Formula; Space group; Theory; Result
Sr2Au3AlSn4; P-4m2; r²SCAN; "mean net atomic charge of Sr from Bader analysis 1.44 e; mean net atomic charge of Au from Bader analysis -1.11 e; mean net atomic charge of Al from Bader analysis 1.06 e; mean net atomic charge of Sn from Bader analysis -0.15 e"
La3ScSb4; P2/c; r²SCAN+rVV10; "mean net atomic charge of La from Bader analysis 1.57 e; mean net atomic charge of Sc from Bader analysis 1.62 e; mean net atomic charge of Sb from Bader analysis -1.59 e"
MnF3·3H2O; P21/c; r²SCAN+U+rVV10; "mean net atomic charge of Mn from Bader analysis 2.02 e; mean net atomic charge of O from Bader analysis -1.26 e; mean net atomic charge of H from Bader analysis 0.65 e; mean net atomic charge of F from Bader analysis -0.73 e"
AgCuIn2Te4; I-4; r²SCAN+rVV10; "mean net atomic charge of Ag from Bader analysis 0.12 e; mean net atomic charge of Cu from Bader analysis 0.23 e; mean net atomic charge of In from Bader analysis 0.81 e; mean net atomic charge of Te from Bader analysis -0.49 e"
Bi2Te3 (bismuth telluride); C2/m; r²SCAN+rVV10; "mean net atomic charge of Bi from Bader analysis 0.74 e; mean net atomic charge of Te from Bader analysis -0.49 e"
Ba3Pt2Sb3; Cmcm; r²SCAN+rVV10; "mean net atomic charge of Ba from Bader analysis 1.24 e; mean net atomic charge of Pt from Bader analysis -1.18 e; mean net atomic charge of Sb from Bader analysis -0.45 e"
meisserite (Na5UO2(HSO4)(SO4)3·H2O); -; r²SCAN; "mean net atomic charge of Na from Bader analysis 0.91 e; mean net atomic charge of U from Bader analysis 3.14 e; mean net atomic charge of H from Bader analysis 0.65 e; mean net atomic charge of S from Bader analysis 4.08 e; mean net atomic charge of O from Bader analysis -1.36 e"
Ni7Pt3; C2/m; r²SCAN; "mean net atomic charge of Ni from Bader analysis 0.26 e; mean net atomic charge of Pt from Bader analysis -0.61 e"
HfRhPdZn; F-43m; r²SCAN; "mean net atomic charge of Hf from Bader analysis 1.77 e; mean net atomic charge of Rh from Bader analysis -1.10 e; mean net atomic charge of Pd from Bader analysis -0.90 e; mean net atomic charge of Zn from Bader analysis 0.24 e"
PaO2F; P3m1; r²SCAN; "mean net atomic charge of Pa from Bader analysis 3.09 e; mean net atomic charge of O from Bader analysis -1.17 e; mean net atomic charge of F from Bader analysis -0.75 e"
LaHg2Cd; Fm-3m; r²SCAN; "mean net atomic charge of La from Bader analysis 1.51 e; mean net atomic charge of Hg from Bader analysis -0.77 e; mean net atomic charge of Cd from Bader analysis 0.02 e"
Cs2SCl4; I4/mmm; r²SCAN+rVV10; "mean net atomic charge of Cs from Bader analysis 0.88 e; mean net atomic charge of S from Bader analysis 0.39 e; mean net atomic charge of Cl from Bader analysis -0.53 e"
Mn2TaSe4; P-1; r²SCAN; "mean net atomic charge of Mn from Bader analysis 1.16 e; mean net atomic charge of Ta from Bader analysis 1.68 e; mean net atomic charge of Se from Bader analysis -1.00 e"
Ta2RhTe6; C2/m; r²SCAN+rVV10; "mean net atomic charge of Rh from Bader analysis -0.18 e; mean net atomic charge of Ta from Bader analysis 1.17 e; mean net atomic charge of Te from Bader analysis -0.36 e"
Sc4RuCu2; R-3m; r²SCAN; "mean net atomic charge of Sc from Bader analysis 1.41 e; mean net atomic charge of Ru from Bader analysis -1.96 e; mean net atomic charge of Cu from Bader analysis -1.85 e"
Zr6RuGe2; P-62m; r²SCAN; "mean net atomic charge of Zr from Bader analysis 1.03 e; mean net atomic charge of Ru from Bader analysis -2.39 e; mean net atomic charge of Ge from Bader analysis -1.91 e"
InAlO3; Pnma; r²SCAN; "mean net atomic charge of In from Bader analysis 1.98 e; mean net atomic charge of Al from Bader analysis 2.59 e; mean net atomic charge of O from Bader analysis -1.52 e"
Sr10Al2ClF25; Fd-3m; r²SCAN; "mean net atomic charge of Sr from Bader analysis 1.73 e; mean net atomic charge of Al from Bader analysis 2.63 e; mean net atomic charge of Cl from Bader analysis -0.83 e; mean net atomic charge of F from Bader analysis -0.87 e"
L11 PdPt; -; r²SCAN; "mean net atomic charge of Pd from Bader analysis 0.10 e; mean net atomic charge of Pt from Bader analysis -0.10 e"
YPt2GeSi; P4/nmm; r²SCAN; "mean net atomic charge of Y from Bader analysis 1.81 e; mean net atomic charge of Pt from Bader analysis -1.59 e; mean net atomic charge of Ge from Bader analysis 0.24 e; mean net atomic charge of Si from Bader analysis 1.14 e"
Ba3Ge5; Cmcm; r²SCAN; "mean net atomic charge of Ba from Bader analysis 1.21 e; mean net atomic charge of Ge from Bader analysis -0.72 e"
La2AuS4; P21/c; r²SCAN; "mean net atomic charge of La from Bader analysis 1.92 e; mean net atomic charge of Au from Bader analysis 0.02 e; mean net atomic charge of S from Bader analysis -0.96 e"
Sr6PtSb2; P-62m; r²SCAN+rVV10; "mean net atomic charge of Sr from Bader analysis 1.24 e; mean net atomic charge of Pt from Bader analysis -3.09 e; mean net atomic charge of Sb from Bader analysis -2.16 e"
CsTlGeSeS2; C2/m; r²SCAN+rVV10; "mean net atomic charge of Cs from Bader analysis 0.82 e; mean net atomic charge of Tl from Bader analysis 0.58 e; mean net atomic charge of Ge from Bader analysis 1.30 e; mean net atomic charge of Se from Bader analysis -0.82 e; mean net atomic charge of S from Bader analysis -0.94 e"